Calculated properties

[r²SCAN+U] MgCr2O10P2 [P1]: Cr 3d electron count per atom (filled states) = 4.0, chromium 3d band centre (filled states only, valence band top at zero) = -3.72 eV, P 3p electron count per atom (filled states) = 1.0, phosphorus 3p band centre (filled states only, valence band top at zero) = -6.27 eV, O 2p electron count per atom (filled states) = 5.0, oxygen 2p band centre (filled states only, valence band top at zero) = -4.00 eV
[r2SCAN] ZnGaON [Pmc21]: Zn 3d electron count per atom (filled states) = 10, zinc 3d band centre (filled states only, valence band top at zero) = -5.03 eV, Ga 4s electron count per atom (filled states) = 0.7, gallium 4s band centre (filled states only, valence band top at zero) = -7.03 eV, Ga 4p electron count per atom (filled states) = 0.9, gallium 4p band centre (filled states only, valence band top at zero) = -3.87 eV
[r2SCAN] In2CoLa6C [R-3]: In 5s electron count per atom (filled states) = 1.3, indium 5s band centre (filled states only, Fermi level at zero) = -5.09 eV, In 5p electron count per atom (filled states) = 2.3, indium 5p band centre (filled states only, Fermi level at zero) = -1.06 eV, C 2p electron count per atom (filled states) = 3.0, carbon 2p band centre (filled states only, Fermi level at zero) = -2.21 eV
[r2SCAN] Pt5Ir2Rh5 [C2/m]: Rh 4d electron count per atom (filled states) = 8.2, rhodium 4d band centre (filled states only, Fermi level at zero) = -3.01 eV, Ir 5d electron count per atom (filled states) = 7.8, iridium 5d band centre (filled states only, Fermi level at zero) = -3.44 eV, Pt 5d electron count per atom (filled states) = 8.8, platinum 5d band centre (filled states only, Fermi level at zero) = -4.00 eV
[r²SCAN+rVV10] YbCsCl3 [Pm-3m]: Cl 3p electron count per atom (filled states) = 5.5, chlorine 3p band centre (filled states only, valence band top at zero) = -6.06 eV
[r2SCAN] Cu6Ni6Sc [Immm]: Sc 3d electron count per atom (filled states) = 1.8, scandium 3d band centre (filled states only, Fermi level at zero) = -2.67 eV, Ni 3d electron count per atom (filled states) = 8.9, nickel 3d band centre (filled states only, Fermi level at zero) = -1.80 eV, Cu 3d electron count per atom (filled states) = 9.8, copper 3d band centre (filled states only, Fermi level at zero) = -3.03 eV
[r2SCAN] SnAg2Sc3 [Cmmm]: Sc 3d electron count per atom (filled states) = 1.9, scandium 3d band centre (filled states only, Fermi level at zero) = -1.81 eV, Ag 4d electron count per atom (filled states) = 9.7, silver 4d band centre (filled states only, Fermi level at zero) = -5.28 eV, Sn 5s electron count per atom (filled states) = 1.5, tin 5s band centre (filled states only, Fermi level at zero) = -7.95 eV
[r²SCAN+rVV10] RbAlBr4 [Pnma]: Rb 4p electron count per atom (filled states) = 6.0, rubidium 4p band centre (filled states only, valence band top at zero) = -9.13 eV, Al 3p electron count per atom (filled states) = 1.6, Br 4p electron count per atom (filled states) = 5.5, bromine 4p band centre (filled states only, valence band top at zero) = -1.23 eV
[r2SCAN] PtNi3La2Ge4 [P-4m2]: Pt 5d electron count per atom (filled states) = 8.9, platinum 5d band centre (filled states only, Fermi level at zero) = -3.89 eV, Ge 4s electron count per atom (filled states) = 1.4, germanium 4s band centre (filled states only, Fermi level at zero) = -8.95 eV, Ge 4p electron count per atom (filled states) = 3.0, germanium 4p band centre (filled states only, Fermi level at zero) = -3.33 eV
[r2SCAN] La2Ir2In [P4/mbm]: In 5s electron count per atom (filled states) = 1.2, indium 5s band centre (filled states only, Fermi level at zero) = -5.68 eV, In 5p electron count per atom (filled states) = 2.0, indium 5p band centre (filled states only, Fermi level at zero) = -2.38 eV
[r2SCAN] K2Re3C2N2Se5 [P21/c]: K 3p electron count per atom (filled states) = 6.0, potassium 3p band centre (filled states only, valence band top at zero) = -14.08 eV, Re 5d electron count per atom (filled states) = 5.6, rhenium 5d band centre (filled states only, valence band top at zero) = -3.56 eV, C 2p electron count per atom (filled states) = 2.5, carbon 2p band centre (filled states only, valence band top at zero) = -5.04 eV
[r²SCAN+rVV10] BiCu3 [P-3m1]: Cu 3d electron count per atom (filled states) = 9.8, copper 3d band centre (filled states only, Fermi level at zero) = -3.11 eV, Bi 6s electron count per atom (filled states) = 1.9, bismuth 6s band centre (filled states only, Fermi level at zero) = -10.90 eV, Bi 6p electron count per atom (filled states) = 3.4, bismuth 6p band centre (filled states only, Fermi level at zero) = -2.95 eV
[r²SCAN+rVV10] AuSe2O5 [C2/c]: Au 5d electron count per atom (filled states) = 9.2, gold 5d band centre (filled states only, valence band top at zero) = -3.64 eV, Se 4p electron count per atom (filled states) = 2.0, selenium 4p band centre (filled states only, valence band top at zero) = -6.38 eV, O 2p electron count per atom (filled states) = 4.7, oxygen 2p band centre (filled states only, valence band top at zero) = -4.58 eV
[r²SCAN+rVV10] Mo3WTe2Se6 [P-6m2]: W 5d electron count per atom (filled states) = 5.0, tungsten 5d band centre (filled states only, valence band top at zero) = -3.37 eV, Mo 4d electron count per atom (filled states) = 5.3, molybdenum 4d band centre (filled states only, valence band top at zero) = -2.97 eV, Te 5s electron count per atom (filled states) = 1.8, tellurium 5s band centre (filled states only, valence band top at zero) = -11.37 eV
[r²SCAN+rVV10] AuLa4AsS2 [P2/m]: As 4s electron count per atom (filled states) = 1.5, arsenic 4s band centre (filled states only, Fermi level at zero) = -10.38 eV, As 4p electron count per atom (filled states) = 3.7, arsenic 4p band centre (filled states only, Fermi level at zero) = -2.39 eV, S 3p electron count per atom (filled states) = 4.5, sulfur 3p band centre (filled states only, Fermi level at zero) = -4.38 eV
[r2SCAN] MgAg4Al2 [R-3m]: Ag 4d electron count per atom (filled states) = 9.8, silver 4d band centre (filled states only, Fermi level at zero) = -5.53 eV, Al 3p electron count per atom (filled states) = 2.9, aluminum 3p band centre (filled states only, Fermi level at zero) = -3.19 eV
[r2SCAN] V5MoRh2 [Amm2]: V 3d electron count per atom (filled states) = 3.9, vanadium 3d band centre (filled states only, Fermi level at zero) = -2.01 eV, Mo 4d electron count per atom (filled states) = 5.5, molybdenum 4d band centre (filled states only, Fermi level at zero) = -2.59 eV, Rh 4d electron count per atom (filled states) = 8.2, rhodium 4d band centre (filled states only, Fermi level at zero) = -3.78 eV
[r²SCAN+U] MnSr2SbO6 [I4/m]: O 2p electron count per atom (filled states) = 5.2, oxygen 2p band centre (filled states only, valence band top at zero) = -3.12 eV
[r2SCAN] BaCaZr8P12O48 [P-1]: O 2p electron count per atom (filled states) = 5.0, oxygen 2p band centre (filled states only, valence band top at zero) = -2.56 eV
[r2SCAN] AgIn4F12 [I4/mmm]: F 2p electron count per atom (filled states) = 5.5, fluorine 2p band centre (filled states only, Fermi level at zero) = -6.86 eV
[r2SCAN] Zn5TeSe4 [I-4m2]: Se 4p electron count per atom (filled states) = 5.2, selenium 4p band centre (filled states only, valence band top at zero) = -2.76 eV
[r2SCAN] GaInLa6 [P4/mmm]: La 5d electron count per atom (filled states) = 2.3, lanthanum 5d band centre (filled states only, Fermi level at zero) = -1.06 eV, La 4f electron count per atom (filled states) = 0.1, lanthanum 4f band centre (filled states only, Fermi level at zero) = -0.76 eV, In 5s electron count per atom (filled states) = 1.2, indium 5s band centre (filled states only, Fermi level at zero) = -5.17 eV
[r2SCAN] Nb2RaFr2O7 [C2/m]: Nb 4d electron count per atom (filled states) = 2.6, niobium 4d band centre (filled states only, valence band top at zero) = -3.19 eV, O 2p electron count per atom (filled states) = 5.0, oxygen 2p band centre (filled states only, valence band top at zero) = -1.89 eV
[r²SCAN+rVV10] SnLa4SbTe2 [P2/m]: Sn 5p electron count per atom (filled states) = 3.0, tin 5p band centre (filled states only, Fermi level at zero) = -1.30 eV, Sb 5s electron count per atom (filled states) = 1.5, antimony 5s band centre (filled states only, Fermi level at zero) = -9.17 eV, Sb 5p electron count per atom (filled states) = 3.7, antimony 5p band centre (filled states only, Fermi level at zero) = -2.31 eV
[r2SCAN] SrRhSn [C2/m]: Rh 4d electron count per atom (filled states) = 8.7, rhodium 4d band centre (filled states only, Fermi level at zero) = -2.00 eV, Sn 5s electron count per atom (filled states) = 1.6, tin 5s band centre (filled states only, Fermi level at zero) = -7.37 eV, Sn 5p electron count per atom (filled states) = 3.1, tin 5p band centre (filled states only, Fermi level at zero) = -2.29 eV
[r2SCAN] Y4Au10Cd3 [Cmce]: Y 4d electron count per atom (filled states) = 2.2, yttrium 4d band centre (filled states only, Fermi level at zero) = -2.99 eV, Au 5d electron count per atom (filled states) = 9.7, gold 5d band centre (filled states only, Fermi level at zero) = -4.86 eV, Cd 4d electron count per atom (filled states) = 10, cadmium 4d band centre (filled states only, Fermi level at zero) = -9.24 eV
[r2SCAN] AlMo4V5 [P4/mmm]: V 3d electron count per atom (filled states) = 3.9, vanadium 3d band centre (filled states only, Fermi level at zero) = -1.71 eV, Mo 4d electron count per atom (filled states) = 5.4, molybdenum 4d band centre (filled states only, Fermi level at zero) = -2.22 eV, Al 3p electron count per atom (filled states) = 2.5, aluminum 3p band centre (filled states only, Fermi level at zero) = -3.09 eV
[r2SCAN] GaPd2Sr8 [Cm]: Pd 4d electron count per atom (filled states) = 9.7, palladium 4d band centre (filled states only, Fermi level at zero) = -2.67 eV, Ga 4s electron count per atom (filled states) = 1.8, gallium 4s band centre (filled states only, Fermi level at zero) = -5.68 eV, Ga 4p electron count per atom (filled states) = 3.4, gallium 4p band centre (filled states only, Fermi level at zero) = -0.96 eV
[r2SCAN] PtNi6Fe2 [C2/m]: Fe 3d electron count per atom (filled states) = 6.6, iron 3d band centre (filled states only, Fermi level at zero) = -3.53 eV, Ni 3d electron count per atom (filled states) = 8.8, nickel 3d band centre (filled states only, Fermi level at zero) = -2.28 eV, Pt 5d electron count per atom (filled states) = 9.1, platinum 5d band centre (filled states only, Fermi level at zero) = -4.19 eV
[r2SCAN] SnNi2Ca [Pmma]: Ni 3d electron count per atom (filled states) = 9.0, nickel 3d band centre (filled states only, Fermi level at zero) = -1.71 eV, Sn 5s electron count per atom (filled states) = 1.6, tin 5s band centre (filled states only, Fermi level at zero) = -7.70 eV, Sn 5p electron count per atom (filled states) = 3.3, tin 5p band centre (filled states only, Fermi level at zero) = -2.89 eV
[r²SCAN+rVV10] Cs4US5 [I4]: Cs 5p electron count per atom (filled states) = 6.0, cesium 5p band centre (filled states only, valence band top at zero) = -7.83 eV, U 6d electron count per atom (filled states) = 2.9, U 5f electron count per atom (filled states) = 2.7, uranium 5f band centre (filled states only, valence band top at zero) = -1.02 eV, S 3p electron count per atom (filled states) = 4.7
[r2SCAN] Al4FeMn [P4/mmm]: Mn 3d electron count per atom (filled states) = 5.9, manganese 3d band centre (filled states only, Fermi level at zero) = -2.50 eV, Fe 3d electron count per atom (filled states) = 7.1, iron 3d band centre (filled states only, Fermi level at zero) = -1.89 eV, Al 3p electron count per atom (filled states) = 2.3, aluminum 3p band centre (filled states only, Fermi level at zero) = -4.29 eV